Calculated properties

SevenNet-l3i5 (machine-learned potential) run on Cu2InN in R-3m finished: unit cell volume (hexagonal axes, 12 atoms) = 164.1 Å³
r2SCAN+U run on Rb2HgMnCl6 in Fm-3m finished: unit cell volume (40 atoms) = 1108 Å³, volume per atom = 27.69 Å³
MACE-MPA-0 (machine-learned potential) run on La2MnZnAs2S2 in P-4m2 finished: unit cell volume (Z = 1) = 183.6 Å³
GGA-PBEsol run on Fe2Co3Pt in Cmmm finished: unit cell volume = 140.0 Å³, number of formula units Z = 2, volume per atom = 11.67 Å³
PET-OMat-S (machine-learned potential) run on niobium tin carbide MAX phase in P63/mmc finished: unit cell volume = 128.7 Å³, number of atoms in the cell = 8
r²SCAN run on TbPd2Si2 in I4/mmm finished: unit cell volume (10 atoms) = 169.9 Å³
r2SCAN+rVV10 run on TlBeMnTe3 in Cmcm finished: unit cell volume = 641.3 Å³, number of formula units Z = 4, volume per atom = 26.72 Å³
r²SCAN run on FePd8Cu2 in C2/m finished: unit cell volume (22 atoms) = 311.8 Å³
r²SCAN run on Li3SmDy2Se6 in C2/m finished: unit cell volume (24 atoms) = 563.0 Å³, volume per atom = 23.46 Å³
GGA-PBEsol run on Mg3SSe2 in P-3m1 finished: unit cell volume = 115.4 Å³, number of atoms in the cell = 6
GGA-PBEsol run on GaBAs2 in Pmc21 finished: unit cell volume (Z = 2) = 142.0 Å³
r²SCAN run on Pr2Co3OsGe4 in P-4m2 finished: unit cell volume = 172.8 Å³, number of atoms in the cell = 10
rev-vdW-DF2 run on SiSeS in Pm (remark: doubtful: it relaxed to a cell whose proportions differ from the given one's by over 8%) finished: unit cell volume = 312.6 Å³, number of atoms in the cell = 12
r²SCAN run on Ba5CaAu3 in P2/m finished: unit cell volume (18 atoms) = 837.7 Å³
GGA-PBEsol run on ordered Ba3.5Sr0.5PbTe5 in Amm2 finished: unit cell volume (40 atoms) = 1594 Å³, volume per atom = 39.85 Å³
GGA-PBEsol run on CaAu5 in F-43m finished: unit cell volume (24 atoms) = 459.9 Å³
r²SCAN run on AgSb2As in P4mm finished: unit cell volume (4 atoms) = 97.24 Å³
PET-OMat-S (machine-learned potential) run on Cr3WTi2C6 in C2/m finished: unit cell volume = 226.8 Å³, number of atoms in the cell = 24
MACE-MPA-0 (machine-learned potential) run on A15 V3As in Pm-3n finished: unit cell volume (Z = 2) = 104.4 Å³
r2SCAN+U run on CrOF2 in Cc finished: unit cell volume (16 atoms) = 173.9 Å³, volume per atom = 10.87 Å³
SevenNet-l3i5 (machine-learned potential) run on Rh4GaGe3 in R3 finished: unit cell volume (hexagonal axes) = 351.7 Å³, number of atoms in the cell = 24
rev-vdW-DF2 run on magnesium difluoride in P42/nmc finished: unit cell volume (Z = 2) = 65.10 Å³
HSE06+D3 run on C10H5ClS3 in P-1 finished: unit cell volume = 530.5 Å³, number of atoms in the cell = 38
GFN1-xTB (tight binding) run on Ni2Co3RuSi4 in C2/m finished: unit cell volume (40 atoms) = 516.3 Å³